Simulation summary

Formula, Symmetry, Functional, Magnetic moment per formula unit [μB]
Cs2PtIrO6, "P-3m1, #164", DFT-r2SCAN, 0.00